DFT results

scandium zinc aluminum oxide (ScZn3AlO6) (space group R3m) | G0W0+BSE | electron–hole binding energy of the lowest direct excitonic state 0.554 eV | energy of the lowest optically active exciton 3.593 eV | n at 589 nm including e–h interaction 1.925
h-BN (space group P6_3/mmc), two-dimensional structure, N = 2 layers | HSE06+BSE | electron–hole binding energy of the lowest direct excitonic state 1.599 eV | energy of the lowest optically active exciton 4.429 eV
lithium scandium aluminum oxide (Li2ScAlO4) (space group I-42m) | G0W0+BSE | electron–hole binding energy of the lowest direct excitonic state 1.277 eV | energy of the lowest optically active exciton 5.910 eV | n at 589 nm including e–h interaction 1.895
F6GeSr (space group Fm-3m) | HSE06+BSE | electron–hole binding energy of the lowest direct excitonic state 3.216 eV | energy of the lowest optically active exciton 6.416 eV | n at 589 nm including e–h interaction 1.418
rubidium potassium gallium fluoride (RbKGaF5) (space group Pmmm) | HSE06+BSE | electron–hole binding energy of the lowest direct excitonic state 2.154 eV | energy of the lowest optically active exciton 6.429 eV | n at 589 nm including e–h interaction 1.458
BaTiO3 (space group Amm2), +1.5% shear strain between [010] and [100] | HSE06+BSE | electron–hole binding energy of the lowest direct excitonic state 0.453 eV | energy of the lowest optically active exciton 3.906 eV | n at 589 nm including e–h interaction 2.378; vs experimental value: unstrained BaTiO3 (orthorhombic, Amm2): refractive index = 2.395 (at 589 nm, least principal value)
FH3K2Mg (space group Immm), under an applied pressure of 3 GPa | HSE06+BSE | electron–hole binding energy of the lowest direct excitonic state 0.812 eV | energy of the lowest optically active exciton 4.402 eV | n at 589 nm including e–h interaction 1.882
barium lanthanum tantalum oxide (Ba2LaTaO6) (space group R-3), -1.2% biaxial strain parallel to (10-10) | HSE06+BSE (remark: doubtful) | electron–hole binding energy of the lowest direct excitonic state 0.624 eV | n at 589 nm including e–h interaction 2.190